First-principles data

Calculations on Ni3S4 (trinickel tetrasulfide) in #227 with PBE yield a magnetic moment per atom of 0.00 μ_B/atom.
With HSE06, we obtain for Lu4Ga2O9 in #14 a magnetic moment per atom of 0.00 μ_B/atom.
Calculations on HfCrSi2C4 in #156 with TPSS yield a magnetic moment per atom of 0.25 μ_B/atom.
Calculations on Li2BeTc4N8 in #166 with r2SCANh yield a magnetic moment per atom of 0.00 μ_B/atom.
With r2SCAN+U, we obtain for ZnFeO2 in #8 a magnetic moment per atom of 0.00 μ_B/atom.
With r2SCAN+U, we obtain for Na2TlPuI6 in #146 a magnetic moment per atom of 0.50 μ_B/atom.
With HSE06, we obtain for Cu4TiS4 in I-42m a magnetic moment per atom of 0.00 μ_B/atom.
With r2SCAN, we obtain for Ti5Tl in Cmmm a magnetic moment per atom of 0.00 μ_B/atom.
Calculations on CoRh in #187 with r2SCAN yield a magnetic moment per atom of 1.37 μ_B/atom.
With r2SCAN, we obtain for NiPt9Cu2 in #123 a magnetic moment per atom of 0.00 μ_B/atom.
With HSE06, we obtain for Ag8InAl7O16 in #164 a magnetic moment per atom of 0.00 μ_B/atom.
Calculations on Ni2MoS5 in #12 with r2SCAN+rVV10 yield a magnetic moment per atom of 0.01 μ_B/atom.
Calculations on 6H-perovskite Ba3TiIr2O9 with r2SCAN yield a magnetic moment per atom of 0.13 μ_B/atom.
With r2SCAN, we obtain for Sc6Fe2Al in #71 a magnetic moment per atom of 0.24 μ_B/atom.
Calculations on Ca3IrO6 in P21/c with r2SCAN yield a magnetic moment per atom of 0.00 μ_B/atom.
Calculations on YFe2SiB in #107 with r2SCAN yield a magnetic moment per atom of 0.00 μ_B/atom.
Calculations on C14H24N2NiO15P4 in C2/c (at 1 GPa) with DD-r2SCANH yield a magnetic moment per atom of 0.03 μ_B/atom.
Calculations on Mo2Mn6C3 in #164 with r2SCAN yield a magnetic moment per atom of 0.60 μ_B/atom.
With r2SCAN+D4, we obtain for A15 Nb3Al in Pm-3n a magnetic moment per atom of 0.00 μ_B/atom.
With revPBE+D3, we obtain for hexagonal Pd2Ge in #189 a magnetic moment per atom of 0.00 μ_B/atom.
Calculations on AlTi15O32 in #8 with r2SCAN+U (remark: the magnetic order is undecided) yield a magnetic moment per atom of 0.02 μ_B/atom.
With r2SCAN0, we obtain for Ba2Cu3O4Cl2 in I4/mmm a magnetic moment per atom of 0.09 μ_B/atom.
Calculations on CsMgAlF6 in Imma with r2SCAN+rVV10 yield a magnetic moment per atom of 0.00 μ_B/atom.
Calculations on MnS (manganese sulfide) in #225 with r2SCAN (remark: not the ground state) yield a magnetic moment per atom of 2.49 μ_B/atom.
With PBEsol, we obtain for Ni9Ge in #123 (remark: the magnetic order is undecided) a magnetic moment per atom of 0.43 μ_B/atom.
With r2SCAN, we obtain for NaBaAlH6 in #62 a magnetic moment per atom of 0.00 μ_B/atom.
With r2SCAN, we obtain for Y5Ni in C2/m a magnetic moment per atom of 0.00 μ_B/atom.
Calculations on SrCuMgF6 in #15 with r2SCAN+U yield a magnetic moment per atom of 0.11 μ_B/atom.
Calculations on Ag3TaSe4 in #215 with r2SCAN+rVV10 yield a magnetic moment per atom of 0.00 μ_B/atom.
Calculations on Sr5O4 in #129 with r2SCAN (remark: the magnetic order is undecided) yield a magnetic moment per atom of 0.01 μ_B/atom.
With r2SCAN, we obtain for Ag2MoO5 in C2/c a magnetic moment per atom of 0.00 μ_B/atom.
With r2SCAN+rVV10, we obtain for HgGe2Bi2 in #1 a magnetic moment per atom of 0.00 μ_B/atom.